Computed values

- Cd3HgSTe3 (Pmm2): PET-OMat-S (machine-learned potential) unit cell volume (8 atoms) 270.3 Å³
- LiNbO3-type TiMgO₃: AM05 cell volume V (hexagonal axes) 307.6 Å³, number of atoms in the cell 30
- Au2Ga2S3Se (R3m): r²SCAN+D3(BJ) unit cell volume (hexagonal axes) 569.5 Å³, number of formula units Z 3
- monoclinic ordered Hf₀.₂Ti₀.₈Te₂ (C2/m): r²SCAN+rVV10 volume of the conventional unit cell 839.7 Å³, number of atoms in the cell 30